[PET-OMat-S (machine-learned potential)] tin lead silicide (Sn2PbSi) in Pmm2, orthorhombic: volume of the conventional unit cell (Z = 1) = 135.3 Å³
[r2SCAN] NbTi2C2 in R-3m: volume of the conventional unit cell (hexagonal axes, Z = 3) = 186.6 Å³
[r²SCANh] BaPbTi2O6 in R3m: volume of the conventional unit cell (hexagonal axes, Z = 3) = 380.7 Å³, volume per atom = 12.69 Å³
[r2SCAN] TaCo5Cu2 intermetallic in I4/mmm, tetragonal: volume of the conventional unit cell (Z = 2) = 188.9 Å³